Simulation summary

compound, space group, theory, result
CaRh2Zn9, I41/amd, r2SCAN, hull distance 22 meV per atom; energy of cohesion 2.52 eV/atom; total density of states (TDOS) at E_F 0.41 per eV per atom; γ_band 11.5 mJ/(mol K²); D_calc 7.41 g/cm³
Y2Al3Si, Pmm2, r2SCAN, hull distance 44 meV per atom; energy of cohesion 4.53 eV/atom; total density of states (TDOS) at E_F 0.37 per eV per atom; γ_band 5.22 mJ/(mol K²); D_calc 3.77 g/cm³
Fe3PbGe2, P-6m2, PBEsol+DMFT, Sommerfeld parameter γ 186.30 mJ/(mol K²)
B2 MgTl, Pm-3m, PET-OMAD-S (machine-learned potential), mean linear expansion coefficient α at 300 K 28.59 ppm/°C; Grüneisen coefficient at a temperature of 300 K 1.911; C_p(300 K) 51.04 J/(mol K); absolute entropy at 298.15 K 95.70 J/(mol K)